{"formula": "(CH4)(S8)2", "sg": "P-4", "xc": "r²SCAN+rVV10", "volume of the unit cell (Z = 1) [Å³]": 472.9}
{"formula": "MoBiN3", "sg": "Pmc2_1", "xc": "DFT-HSE06", "volume of the unit cell (Z = 2) [Å³]": 141.6}
{"formula": "GaCuV4", "sg": "Cmmm", "xc": "MACE-MPA-0 (machine-learned potential)", "volume of the unit cell [Å³]": 163.6, "number of atoms in the cell": 12, "volume per atom [Å³]": 13.63}
{"formula": "GaAlIn2N4", "sg": "Pm", "xc": "DFT (LDA)", "volume of the unit cell (8 atoms) [Å³]": 101.8}
{"formula": "Zn2TlCsCl8", "sg": "R-3", "xc": "r²SCAN+rVV10", "volume of the unit cell (hexagonal axes) [Å³]": 955.8, "number of atoms in the cell": 36}
{"formula": "molybdenum oxytetrafluoride", "sg": "I4", "xc": "DFT-r2SCAN", "volume of the unit cell (12 atoms) [Å³]": 171.1}
{"formula": "Ag5AlS4", "sg": "P21", "xc": "r²SCAN+rVV10", "volume of the unit cell [Å³]": 410.6, "number of formula units Z": 2, "volume per atom [Å³]": 20.53}
{"formula": "γ-titanium aluminide", "sg": "P4/mmm", "xc": "EAM (force field)", "volume of the unit cell (2 atoms) [Å³]": 34.78}
{"formula": "Li4BrCl3", "sg": "Pm-3m", "xc": "DFT-r2SCAN", "volume of the unit cell (8 atoms) [Å³]": 141.8}
{"formula": "GaBe3Sc2", "sg": "R-3m", "xc": "DFT-r2SCAN", "volume of the unit cell (hexagonal axes, 18 atoms) [Å³]": 250.9, "volume per atom [Å³]": 13.94}
{"formula": "V4TeSe", "sg": "Imma", "xc": "r²SCAN+D3(BJ)", "volume of the unit cell [Å³]": 407.3, "number of formula units Z": 4}
{"formula": "lithium fluoride", "sg": "Fm-3m", "xc": "DFT-PBEsol", "volume of the unit cell [Å³]": 64.37, "number of formula units Z": 4}
{"formula": "ThNH", "sg": "P4/nmm", "xc": "DFT-r2SCAN", "volume of the unit cell [Å³]": 94.98, "number of formula units Z": 2, "volume per atom [Å³]": 15.83}
{"formula": "Os", "sg": "P63/mmc", "xc": "DFT-r2SCAN", "volume of the unit cell [Å³]": 28.03, "number of atoms in the cell": 2}
{"formula": "Pd2Pt2GeSi", "sg": "Cm", "xc": "r²SCAN+rVV10", "volume of the unit cell [Å³]": 378.9, "number of formula units Z": 4, "volume per atom [Å³]": 15.79}
{"formula": "zinc blende manganese mononitride", "xc": "DFT-HSE06", "volume of the unit cell (Z = 4) [Å³]": 75.15}
{"formula": "ε-indium sulfide", "xc": "MACE-MPA-0 (machine-learned potential)", "volume of the unit cell (hexagonal axes, Z = 6) [Å³]": 678.9, "volume per atom [Å³]": 22.63}
{"formula": "Rh4MnHf5", "sg": "P4/mmm", "xc": "MACE-MPA-0 (machine-learned potential)", "volume of the unit cell (10 atoms) [Å³]": 171.2}
{"formula": "WV2Si6", "sg": "C222", "xc": "r²SCAN+SOC", "volume of the unit cell [Å³]": 230.5, "number of formula units Z": 2, "volume per atom [Å³]": 12.81}
{"formula": "ScSeCl", "sg": "Pmmn", "xc": "DFT (LDA)", "volume of the unit cell (Z = 2) [Å³]": 138.0}
{"formula": "Bi3InS3Se3", "sg": "R3m", "xc": "PBE+D3(BJ)", "volume of the unit cell (hexagonal axes) [Å³]": 780.3, "number of atoms in the cell": 30}
{"formula": "Co2PdPt5", "sg": "I4/mmm", "xc": "r²SCAN+rVV10", "volume of the unit cell (16 atoms) [Å³]": 228.3, "volume per atom [Å³]": 14.27}
{"formula": "L10 FePd", "xc": "EAM (force field)", "volume of the unit cell [Å³]": 26.73, "number of formula units Z": 1}
{"formula": "SnAl2Te", "sg": "I-42d", "xc": "PET-OMat-S (machine-learned potential)", "volume of the unit cell (16 atoms) [Å³]": 498.0}
{"formula": "PdLaSb", "sg": "P6_3mc", "xc": "DFT-r2SCAN", "volume of the unit cell [Å³]": 153.0, "number of atoms in the cell": 6}
{"formula": "Pb2STe", "sg": "C2/m", "xc": "DFT-PBEsol", "volume of the unit cell [Å³]": 706.4, "number of atoms in the cell": 24, "volume per atom [Å³]": 29.43}
{"formula": "InCe2K2S6", "sg": "C2/m", "xc": "r²SCAN+rVV10", "volume of the unit cell (Z = 2) [Å³]": 621.5, "volume per atom [Å³]": 28.25}
{"formula": "CdHg3Zn4S8", "sg": "P3m1", "xc": "DFT-PBEsol", "volume of the unit cell (16 atoms) [Å³]": 353.0}
{"formula": "Ni5Ti", "sg": "C2/m", "xc": "r²SCAN+rVV10", "volume of the unit cell (12 atoms) [Å³]": 131.7}
{"formula": "CsLiMg3(BF4)8", "sg": "P-3", "xc": "DFT-r2SCAN", "volume of the unit cell (45 atoms) [Å³]": 706.0}
{"formula": "Ca2Rh3PdGe4", "sg": "P-4m2", "xc": "DFT-r2SCAN", "volume of the unit cell (10 atoms) [Å³]": 180.0}
{"formula": "hexagonal close-packed niobium", "xc": "DFT-PBEsol", "volume of the unit cell [Å³]": 35.98, "number of atoms in the cell": 2}